Computed values

[r2SCAN with HSE06 band edges] rhombohedral potassium zinc phosphide KZn₄P₃ [R3̄m, #166], Li_Zn, 6c site at fractional coordinates (0, 0, 0.2), growth optimized for forming this defect: defect formation energy of the +1 charge state for EF at the valence band edge = 1.04 eV, defect formation energy of the 0 charge state for EF at the valence band edge = 0.40 eV, defect formation energy of the -1 charge state for EF at the valence band edge = 0.41 eV
[r2SCAN with HSE06 band edges] orthorhombic Zn₂AlO₂N [Cmc2₁, #36], C_O, assuming phase equilibrium with the bulk decomposition products (remark: further charges may be stable): defect formation energy of the -2 charge state for EF at the valence band edge = 10.53 eV
[r2SCAN+rVV10 with HSE06 band edges] orthorhombic ordered In₀.₂Al₀.₈Sb [Imm2, #44], Sb_In, at the chemical potential limit most favorable to the defect: defect formation energy of the -4 charge state for EF at the valence band edge = 8.19 eV
[r2SCAN+rVV10 with HSE06 band edges] MgCdZn2Se4 [I-42m], Cr on Mg's site, in the growth that favours it most: defect formation energy of the +2 charge state for EF at the valence band edge = -0.32 eV, defect formation energy of the +1 charge state for EF at the valence band edge = -0.24 eV, defect formation energy of the 0 charge state for EF at the valence band edge = 0.75 eV, defect formation energy of the -1 charge state for EF at the valence band edge = 3.02 eV
[r2SCAN with HSE06 band edges] SrGa2Ge2O8 [P21/c], Ga on Sr's site, in the growth that favours it most: defect formation energy of the +1 charge state for EF at the valence band edge = 0.43 eV, defect formation energy of the 0 charge state for EF at the valence band edge = 3.34 eV, defect formation energy of the -1 charge state for EF at the valence band edge = 6.76 eV
[r2SCAN with HSE06 band edges] Zn4P6ON12 [I-43m], S on N's site, in equilibrium with the phases into which the crystal would decompose (remark: further charges may be stable): defect formation energy of the +1 charge state for EF at the valence band edge = 2.59 eV, defect formation energy of the 0 charge state for EF at the valence band edge = 6.40 eV, defect formation energy of the -1 charge state for EF at the valence band edge = 10.18 eV
[r2SCAN with HSE06 band edges] tetragonal Li₅La₅Si₄N₁₂ [P4̄b2, #117], C_N, 4g position, fractional coordinates 0.21, 0.71, 0, growth environment where the defect forms most readily: defect formation energy of the 0 charge state for EF at the valence band edge = 1.85 eV, defect formation energy of the -1 charge state for EF at the valence band edge = 3.38 eV
[r2SCAN+rVV10 with HSE06 band edges] monoclinic bismuth indium sulfide BiInS₃ [P2₁/m, #11], Er_Bi, at the chemical potential limit most favorable to the defect (remark: further charges may be stable): defect formation energy of the +2 charge state for EF at the valence band edge = -0.11 eV, defect formation energy of the 0 charge state for EF at the valence band edge = 0.17 eV
[r2SCAN with HSE06 band edges] tetragonal CaB₂C₂ [I4/mcm, #140], V_C, at the chemical potential limit most favorable to the defect (remark: further charges may be stable): defect formation energy of the +4 charge state for EF at the valence band edge = 0.66 eV, defect formation energy of the +3 charge state for EF at the valence band edge = 0.70 eV, defect formation energy of the +2 charge state for EF at the valence band edge = 0.63 eV
[r2SCAN+rVV10 with HSE06 band edges] Bi4Se3S3 [Pmc21], Se vacancy, site 2a at 0 0.05 0.71, in the growth that favours it most (remark: further charges may be stable): defect formation energy of the +2 charge state for EF at the valence band edge = -1.39 eV, defect formation energy of the 0 charge state for EF at the valence band edge = 1.26 eV
[r2SCAN with HSE06 band edges] delafossite CuScO2 [R-3m], F on O's site, in the growth that favours it most: defect formation energy of the +1 charge state for EF at the valence band edge = 0.28 eV, defect formation energy of the 0 charge state for EF at the valence band edge = 2.92 eV, defect formation energy of the -1 charge state for EF at the valence band edge = 5.58 eV
[r2SCAN+rVV10 with HSE06 band edges] orthorhombic Ba₂InSbSe₅ [Cmc2₁, #36], Sn_In, at the chemical potential limit most favorable to the defect (remark: further charges may be stable; By its imaginary polar vibration the perfect crystal would distort at 0 K, and these numbers are for the undistorted form): defect formation energy of the +1 charge state for EF at the valence band edge = -0.65 eV, defect formation energy of the 0 charge state for EF at the valence band edge = 0.45 eV, defect formation energy of the -1 charge state for EF at the valence band edge = 1.50 eV
[r2SCAN with HSE06 band edges] monoclinic lanthanum silver oxide La₃AgO₆ [P2/m, #10], Oᵢ, assuming phase equilibrium with the bulk decomposition products: defect formation energy of the 0 charge state for EF at the valence band edge = 1.74 eV, defect formation energy of the -1 charge state for EF at the valence band edge = 3.33 eV, defect formation energy of the -2 charge state for EF at the valence band edge = 5.26 eV
[r2SCAN+rVV10 with HSE06 band edges] monoclinic BiSb₇Te₁₂ [C2/m, #12], Sbᵢ, at the chemical potential limit most favorable to the defect (remark: further charges may be stable): defect formation energy of the +3 charge state for EF at the valence band edge = 1.16 eV, defect formation energy of the +1 charge state for EF at the valence band edge = 1.87 eV
[r2SCAN with HSE06 band edges] Bi3InMo2O12 [C2/c], N on O's site, site 8f at 0.09 0.48 0.09, in the growth that favours it most: defect formation energy of the +2 charge state for EF at the valence band edge = 0.64 eV, defect formation energy of the 0 charge state for EF at the valence band edge = 3.56 eV, defect formation energy of the -1 charge state for EF at the valence band edge = 4.68 eV
[r2SCAN with HSE06 band edges] orthorhombic BT4 (BaTi₄O₉) [Pmmn, #59], C_O, 2b position, fractional coordinates 0.25, 0.75, 0.16, optimal growth conditions for forming the defect (remark: further charges may be stable): defect formation energy of the -2 charge state for EF at the valence band edge = 10.56 eV